DFT results

ordered Cd$_{0.5}$Zn$_{0.5}$Te [Pmn2$_1$, #31] / DFT (r2SCAN) / cell volume: 254.2 Å³ / number of atoms in the cell: 8
blue gold (AuIn$_2$) / PET-OMat-S (machine-learned potential) / cell volume: 293.6 Å³ / number of atoms in the cell: 12
MgMn$_2$Ni$_4$Si [R$\bar{3}$m, #166] / SevenNet-l3i5 (machine-learned potential) / cell volume (hexagonal axes, 24 atoms): 291.6 Å³
CSnV$_2$ MAX phase / HISS / cell volume: 104.8 Å³ / number of formula units Z: 2
delta-B$_2$H$_8$Mg / MACE-MPA-0 (machine-learned potential) / cell volume: 198.1 Å³ / number of formula units Z: 2
Ti2CoCu [Fm-3m] / PET-OMat-S (machine-learned potential) / cell volume: 219.9 Å³ / number of atoms in the cell: 16
AgF$_6$Fr$_2$Ga [Fm$\bar{3}$m, #225] / hybrid DFT (HSE06) / cell volume: 729.0 Å³ / number of formula units Z: 4
AgZr$_2$ [I4/mmm, #139] / PET-OMat-S (machine-learned potential) / cell volume: 129.1 Å³ / number of formula units Z: 2
SrCaIr2O6 [C2/m] / hybrid DFT (HSE06) / cell volume: 469.4 Å³ / number of atoms in the cell: 40 / volume per atom: 11.74 Å³
GeTe$_2$Y$_3$ [P$\bar{3}$m1, #164] / PET-OMAD-S (machine-learned potential) / cell volume: 162.1 Å³ / number of formula units Z: 1
KNaRbSb [P6$_3$mc, #186] / MS-PBEl (remark: doubtful: the cell isn't fully relaxed) / cell volume: 335.2 Å³ / number of formula units Z: 2
CdAu2O4 [Fddd] / DFT (r2SCAN) / cell volume (Z = 8): 857.4 Å³
Y4Cu2AuZn [R-3m] / DFT (r2SCAN) / cell volume (hexagonal axes, 24 atoms): 524.4 Å³
rutile TiO2 [P42/mnm] / rigid-ion Morse (force field) / cell volume: 62.80 Å³ / number of atoms in the cell: 6 / volume per atom: 10.47 Å³
CuP$_2$Sc$_6$ [P$\bar{6}$2m, #189] / DFT (r2SCAN) / cell volume: 172.9 Å³ / number of formula units Z: 1
LiMnS$_4$Sn [P4$_1$22, #91] / DFT (r2SCAN) / cell volume (28 atoms): 567.3 Å³ / volume per atom: 20.26 Å³